DFT results

1. SnGaZnSb3 [Imm2]: r²SCAN+rVV10 unit cell volume 363.5 Å³, number of atoms in the cell 12
2. CuNa2F4 [P2_1/c]: PBEsol unit cell volume 171.9 Å³, number of formula units Z 2
3. Pt3Eu3SiP2 [P-6m2]: r²SCAN unit cell volume 190.2 Å³, number of atoms in the cell 9, volume per atom 21.13 Å³
4. B2 MnAu: r²SCAN (remark: not the ground state) unit cell volume (Z = 1) 33.14 Å³
5. VSiO3 [C2/c]: MACE-MPA-0 (machine-learned potential) (remark: not the ground state) unit cell volume 442.6 Å³, number of formula units Z 8
6. Sc4AgLi3Se8 [P-3m1]: PET-OMAD-S (machine-learned potential) unit cell volume (16 atoms) 323.4 Å³
7. AuRbS2 [Cmcm]: r²SCAN unit cell volume (16 atoms) 552.8 Å³
8. SbSAt [P2_1/m]: PBEsol unit cell volume (6 atoms) 205.3 Å³, volume per atom 34.22 Å³
9. SnGe3Se4 [Cmmm]: PBEsol unit cell volume 362.2 Å³, number of formula units Z 2
10. tetragonal CuKF3 [I4/mcm]: r²SCAN+D4 unit cell volume (Z = 4) 263.2 Å³
11. ThNI [P4/nmm]: r²SCAN+D4 unit cell volume 158.8 Å³, number of formula units Z 2, volume per atom 26.47 Å³
12. LaCl2Br [R-3m]: r²SCAN+rVV10 unit cell volume (hexagonal axes) 661.4 Å³, number of formula units Z 6
13. Ca3CuN2O [P4/mmm]: MACE-MPA-0 (machine-learned potential) unit cell volume 106.5 Å³, number of formula units Z 1
14. HfOS [P4/nmm]: r²SCAN+rVV10 unit cell volume 80.28 Å³, number of atoms in the cell 6
15. InOF [P2_1/c]: r²SCAN+D4 (remark: doubtful) unit cell volume 149.5 Å³, number of atoms in the cell 12
16. FeMgAc2O6 [C2/m]: r²SCAN+U unit cell volume 249.4 Å³, number of atoms in the cell 20, volume per atom 12.47 Å³